Computed values

rhombohedral BiInTe2 [R3m, no. 160] | MACE-MPA-0 (machine-learned potential) | unit cell volume (hexagonal axes): 429.0 Å³ | number of formula units Z: 3
Cd4MgHgSe4Te2 [Pmm2] | HSE06 hybrid DFT | volume of the conventional unit cell (Z = 1): 368.3 Å³
C12H4F4Cl2Se2 [P-1] | rVV10 (remark: doubtful: the cell isn't fully relaxed) | cell volume V: 318.2 Å³ | number of formula units Z: 1
orthorhombic GaIr [Pnma, no. 62] | r2SCAN meta-GGA | unit cell volume (Z = 4): 118.7 Å³
C13H21NO2S2 [P21] | r2SCAN+rVV10 | volume of the unit cell: 692.6 Å³ | number of atoms in the cell: 78
triclinic zinc molybdate (ZnMoO4) [P-1, no. 2] | r2SCAN+D3 (remark: D3 may have made this false) | volume of the conventional unit cell (Z = 6): 510.1 Å³
tetragonal In3PAs2 [I-4m2, no. 119] | PET-OMat-S (machine-learned potential) | cell volume V (12 atoms): 342.7 Å³
rhombohedral FeZnSe2 [R3m, no. 160] | HSEsol | unit cell volume (hexagonal axes, 12 atoms): 272.2 Å³ | volume per atom: 22.68 Å³
NiTi4S8 [C2/m] | r2SCAN meta-GGA | volume of the conventional unit cell (Z = 2): 458.9 Å³ | volume per atom: 17.65 Å³
tetragonal lutetium tantalate (LuTaO4) [P-4m2, no. 115] | r2SCAN meta-GGA | unit cell volume: 66.78 Å³ | number of formula units Z: 1
CoBr2 [Pnnm] | r2SCAN+U | unit cell volume (Z = 2): 147.5 Å³ | volume per atom: 24.58 Å³
tetragonal ordered Ta0.5Nb0.5CoSi0.75Ge0.25 [I-42m, no. 121] | PET-OMat-S (machine-learned potential) | unit cell volume: 361.8 Å³ | number of atoms in the cell: 24
PbZnTe2 [R-3m] | DFT (PBE) | conventional cell volume (hexagonal axes): 351.8 Å³ | number of formula units Z: 3
cubic ReHoSr2O6 [Fm-3m, no. 225] | r2SCAN meta-GGA | unit cell volume: 560.8 Å³ | number of atoms in the cell: 40
orthorhombic Os4GeSi5 [P21212, no. 18] | r2SCAN meta-GGA | unit cell volume: 570.0 Å³ | number of formula units Z: 4
orthorhombic PbHf3O8 [Immm, no. 71] | r2SCAN+rVV10 | volume of the conventional unit cell: 308.0 Å³ | number of atoms in the cell: 24
orthorhombic Fe6Cd4O13 [Fmm2, no. 42] | PBE+U | unit-cell volume (92 atoms): 1490 Å³
monoclinic IrScSbTe5 [P21/m, no. 11] | r2SCAN+rVV10 | cell volume V (Z = 4): 907.2 Å³ | volume per atom: 28.35 Å³
monoclinic FeCs3O3 [P21/c, no. 14] | HSE06 hybrid DFT | cell volume V: 677.6 Å³ | number of formula units Z: 4 | volume per atom: 24.20 Å³
YSc2InN4 [I-4m2] | DFT (PBEsol) | volume of the conventional unit cell: 197.6 Å³ | number of atoms in the cell: 16
LaYPd4Ga2 [Pmc21] | r2SCAN meta-GGA | unit cell volume (16 atoms): 304.3 Å³
PbSn4O9 [C2] | r2SCAN meta-GGA | volume of the unit cell (Z = 2): 438.5 Å³ | volume per atom: 15.66 Å³
ZrNb2Al [P4/mmm] | HSE06 hybrid DFT | volume of the conventional unit cell (Z = 1): 74.66 Å³ | volume per atom: 18.67 Å³
orthorhombic AgBaLi3S3 [Pmm2, no. 25] | HSE06 hybrid DFT | unit-cell volume: 154.2 Å³ | number of atoms in the cell: 8 | volume per atom: 19.27 Å³